Simulation summary

MACE-MPA-0 (machine-learned potential) predicts that O9SnSr3Ti2 (P-3m1, trigonal) has a mean atomic volume of 12.7 Å^3/atom.

r²SCAN predicts that LiNbO3-type O3TiZn (R3c, rhombohedral) (remark: signs depend on the cell's orientation) has a r33 (electronic contribution) of 3.96 pm/V, a r51 (electronic contribution) of 0.03 pm/V, a r13 (electronic contribution) of 0.03 pm/V and a r22 (electronic contribution) of -0.03 pm/V.